DFT results

[r2SCAN + spin-orbit coupling] GaRh₂Nb₂Sb [I4̄2d] (remark: The undoped crystal's own electrons and holes change the coefficient by 10 μV/K or more up to 10¹⁸ per cm³ at 600 K and up to 10¹⁹ at 900 K, and the second set's often at heavier doping and lower temperature too. Those values, of which some even have their sign reversed, hang on the gap, and on giving electrons and holes the same relaxation time. HSE06 gives these bands a gap of 0.91 eV): intrinsic a-axis conductivity per unit relaxation time (σa/τ) at room temperature = 0.00011 ×10¹⁸ per Ω m s, intrinsic a-axis conductivity per unit relaxation time (σa/τ) at T = 600 K = 0.049 ×10¹⁸ per Ω m s, intrinsic a-axis conductivity per unit relaxation time (σa/τ) at T = 900 K = 0.51 ×10¹⁸ per Ω m s, intrinsic electrical conductivity in the c direction divided by the relaxation time at room temperature = 3.8e-05 ×10¹⁸ per Ω m s, intrinsic electrical conductivity in the c direction divided by the relaxation time at 600 K = 0.022 ×10¹⁸ per Ω m s, intrinsic electrical conductivity in the c direction divided by the relaxation time at 900 K = 0.25 ×10¹⁸ per Ω m s
[HSE06 + spin-orbit coupling] PtScP [Pnma]: intrinsic electrical conductivity in the c direction divided by the relaxation time at room temperature = 21 ×10¹⁸ per Ω m s, intrinsic electrical conductivity in the c direction divided by the relaxation time at 600 K = 22 ×10¹⁸ per Ω m s, intrinsic electrical conductivity in the c direction divided by the relaxation time at 900 K = 24 ×10¹⁸ per Ω m s
[HSE06 + spin-orbit coupling] stannite HgCu₂SiTe₄: intrinsic conductivity normalised by the relaxation time τ at 600 K = 0.0086 ×10¹⁸ per Ω m s, intrinsic conductivity normalised by the relaxation time τ at 900 K = 0.13 ×10¹⁸ per Ω m s
[r2SCAN + spin-orbit coupling] In₂Ag₂SeS₃ [C2] (remark: The undoped crystal's own electrons and holes change the coefficient by 10 μV/K or more up to 10¹⁹ per cm³ at 900 K, and the second set's often at heavier doping and lower temperature too. Those values hang on the gap, and on giving electrons and holes the same relaxation time. r2SCAN usually makes a gap too narrow. HSE06 gives these bands a gap of 1.36 eV): intrinsic conductivity normalised by the relaxation time τ at 600 K = 0.0032 ×10¹⁸ per Ω m s, intrinsic conductivity normalised by the relaxation time τ at 900 K = 0.070 ×10¹⁸ per Ω m s
[r2SCAN + spin-orbit coupling] CdHg₂Te₂S [Cmc2₁] (remark: The undoped crystal's own electrons and holes change the coefficient by 10 μV/K or more up to 10¹⁸ per cm³ at 300 K, up to 10¹⁹ at 600 K and up to 10²⁰ at 900 K, and the second set's often at heavier doping and lower temperature too. Those values, of which some even have their sign reversed, hang on the gap, and on giving electrons and holes the same relaxation time. r2SCAN usually makes a gap too narrow. HSE06 gives these bands a gap of 0.47 eV): intrinsic electrical conductivity in the c direction divided by the relaxation time at room temperature = 0.12 ×10¹⁸ per Ω m s, intrinsic electrical conductivity in the c direction divided by the relaxation time at 600 K = 0.67 ×10¹⁸ per Ω m s, intrinsic electrical conductivity in the c direction divided by the relaxation time at 900 K = 1.6 ×10¹⁸ per Ω m s
[r2SCAN + spin-orbit coupling] BaSrAg2Se2F2 [P4mm]: intrinsic a-axis conductivity per unit relaxation time (σa/τ) at T = 900 K = 0.00050 ×10¹⁸ per Ω m s, intrinsic electrical conductivity in the c direction divided by the relaxation time at 900 K = 0.00024 ×10¹⁸ per Ω m s
[HSE06 + spin-orbit coupling] Li4Pt3Si [R32]: intrinsic conductivity normalised by the relaxation time τ at room temperature = 200 ×10¹⁸ per Ω m s, intrinsic conductivity normalised by the relaxation time τ at 600 K = 200 ×10¹⁸ per Ω m s, intrinsic conductivity normalised by the relaxation time τ at 900 K = 200 ×10¹⁸ per Ω m s
[r2SCAN + spin-orbit coupling] Mo₃Te₂S₄ [P3m1] (remark: The undoped crystal's own electrons and holes change the coefficient by 10 μV/K or more up to 10²⁰ per cm³ at 300 K, up to 10²¹ at 600 K and up to 10²¹ at 900 K, and the second set's often at heavier doping and lower temperature too. Those values, of which some even have their sign reversed, hang on the overlap, and on giving electrons and holes the same relaxation time. r2SCAN can close a real gap. HSE06 gives these bands no gap): intrinsic a-axis conductivity per unit relaxation time (σa/τ) at room temperature = 21 ×10¹⁸ per Ω m s, intrinsic a-axis conductivity per unit relaxation time (σa/τ) at T = 600 K = 27 ×10¹⁸ per Ω m s, intrinsic a-axis conductivity per unit relaxation time (σa/τ) at T = 900 K = 32 ×10¹⁸ per Ω m s
[HSE06 + spin-orbit coupling] SnGa₂Te [I4̄2d]: intrinsic a-axis conductivity per unit relaxation time (σa/τ) at room temperature = 1.8e-05 ×10¹⁸ per Ω m s, intrinsic a-axis conductivity per unit relaxation time (σa/τ) at T = 600 K = 0.011 ×10¹⁸ per Ω m s, intrinsic a-axis conductivity per unit relaxation time (σa/τ) at T = 900 K = 0.13 ×10¹⁸ per Ω m s, intrinsic electrical conductivity in the c direction divided by the relaxation time at room temperature = 1.9e-05 ×10¹⁸ per Ω m s, intrinsic electrical conductivity in the c direction divided by the relaxation time at 600 K = 0.012 ×10¹⁸ per Ω m s, intrinsic electrical conductivity in the c direction divided by the relaxation time at 900 K = 0.14 ×10¹⁸ per Ω m s
[HSE06 + spin-orbit coupling] ZrTe₃ [P2₁/m]: intrinsic conductivity normalised by the relaxation time τ at room temperature = 230 ×10¹⁸ per Ω m s, intrinsic conductivity normalised by the relaxation time τ at 600 K = 230 ×10¹⁸ per Ω m s, intrinsic conductivity normalised by the relaxation time τ at 900 K = 230 ×10¹⁸ per Ω m s
[HSE06 + spin-orbit coupling] Al₂Ca₅Sb₆ [Pbam]: intrinsic a-axis conductivity per unit relaxation time (σa/τ) at room temperature = 1.4e-05 ×10¹⁸ per Ω m s, intrinsic a-axis conductivity per unit relaxation time (σa/τ) at T = 600 K = 0.0069 ×10¹⁸ per Ω m s, intrinsic a-axis conductivity per unit relaxation time (σa/τ) at T = 900 K = 0.068 ×10¹⁸ per Ω m s, b-axis electrical conductivity per relaxation time σ/τ of the undoped material at room temperature = 7.6e-05 ×10¹⁸ per Ω m s, b-axis electrical conductivity per relaxation time σ/τ of the undoped material at 600 K = 0.038 ×10¹⁸ per Ω m s, b-axis electrical conductivity per relaxation time σ/τ of the undoped material at 900 K = 0.33 ×10¹⁸ per Ω m s
[r2SCAN + spin-orbit coupling] CdZnSeS [P3m1] (remark: The undoped crystal's own electrons and holes change the coefficient by 10 μV/K or more up to 10¹⁸ per cm³ at 900 K, and the second set's often at heavier doping and lower temperature too. Those values hang on the gap, and on giving electrons and holes the same relaxation time. r2SCAN usually makes a gap too narrow. HSE06 gives these bands a gap of 1.53 eV): intrinsic a-axis conductivity per unit relaxation time (σa/τ) at T = 600 K = 0.00016 ×10¹⁸ per Ω m s, intrinsic a-axis conductivity per unit relaxation time (σa/τ) at T = 900 K = 0.0084 ×10¹⁸ per Ω m s, intrinsic electrical conductivity in the c direction divided by the relaxation time at 600 K = 0.00013 ×10¹⁸ per Ω m s, intrinsic electrical conductivity in the c direction divided by the relaxation time at 900 K = 0.0073 ×10¹⁸ per Ω m s
[r2SCAN + spin-orbit coupling] ZnCu₂GeSe₂S₂ [Fmm2] (remark: The undoped crystal's own electrons and holes change the coefficient by 10 μV/K or more up to 10¹⁸ per cm³ at 600 K and up to 10¹⁹ at 900 K, and the second set's often at heavier doping and lower temperature too. Those values, of which some even have their sign reversed, hang on the gap, and on giving electrons and holes the same relaxation time. r2SCAN usually makes a gap too narrow. HSE06 gives these bands a gap of 1.13 eV): intrinsic electrical conductivity in the c direction divided by the relaxation time at room temperature = 0.00051 ×10¹⁸ per Ω m s, intrinsic electrical conductivity in the c direction divided by the relaxation time at 600 K = 0.070 ×10¹⁸ per Ω m s, intrinsic electrical conductivity in the c direction divided by the relaxation time at 900 K = 0.49 ×10¹⁸ per Ω m s
[r2SCAN + spin-orbit coupling] Sc₃Cu₂CsTe₆ [C2/m] (remark: The undoped crystal's own electrons and holes change the coefficient by 10 μV/K or more up to 10¹⁹ per cm³ at 300 K, up to 10¹⁹ at 600 K and up to 10²⁰ at 900 K, and the second set's often at heavier doping and lower temperature too. Those values hang on the gap, and on giving electrons and holes the same relaxation time. r2SCAN usually makes a gap too narrow. HSE06 gives these bands a gap of 0.47 eV): intrinsic conductivity normalised by the relaxation time τ at room temperature = 0.38 ×10¹⁸ per Ω m s, intrinsic conductivity normalised by the relaxation time τ at 600 K = 2.1 ×10¹⁸ per Ω m s, intrinsic conductivity normalised by the relaxation time τ at 900 K = 4.6 ×10¹⁸ per Ω m s
[r2SCAN + spin-orbit coupling] CuTaF6 [R-3] (remark: The undoped crystal's own electrons and holes change the coefficient by 10 μV/K or more up to 10¹⁹ per cm³ at 900 K, and the second set's often at heavier doping and lower temperature too. Those values hang on the gap, and on giving electrons and holes the same relaxation time. r2SCAN usually makes a gap too narrow. HSE06 gives these bands a gap of 2.69 eV; The holes are so heavy that they may hop rather than move in bands, which the calculation assumes): intrinsic conductivity normalised by the relaxation time τ at 600 K = 0.00017 ×10¹⁸ per Ω m s, intrinsic conductivity normalised by the relaxation time τ at 900 K = 0.011 ×10¹⁸ per Ω m s